Compound & Symmetry & Case & Functional & Result \\
\hline
BaMgMnS3 & Cmcm & - & r²SCAN & energy above hull 51 meV/atom; cohesive energy 4.36 eV/atom; density 3.82 g/cm³ \\
LaGe/Si(001) stack & - & - & r²SCAN & interface energy 0.280 J/m² \\
PrSr2SbO6 & P21/c & - & r²SCAN & energy of formation -2.82 eV/atom \\
NiPd5(110) slab & P4/mmm & 5.8 Å film & PBEsol+DMFT & largest lasting moment of a d shell in the paramagnet 0.846 μB; largest instantaneous moment of a d shell 1.067 μB \\